Calculated properties

Calculations on Au2 Ba1 Se4 V1 (No. 23) with r2SCAN+rVV10 yield an isochoric heat capacity (50 K) of 103.2 J/(mol K), an isochoric heat capacity (100 K) of 149.6 J/(mol K), an isochoric heat capacity (200 K) of 181.6 J/(mol K), an isochoric heat capacity (298 K) of 191.2 J/(mol K), an isochoric heat capacity (600 K) of 197.6 J/(mol K) and an isochoric heat capacity (1000 K) of 198.4 J/(mol K).

Calculations on Nb2RuPt6 (C2/m) with r²SCAN yield an energy above hull of 71 meV/atom, a cohesive energy of 6.49 eV/atom, a states at Fermi level of 0.57 per eV per atom, an unenhanced Sommerfeld coefficient of 11.97 mJ/(mol K²), a density of 17.38 g/cm³ and a formation energy with spin-orbit coupling of -0.557 eV/atom.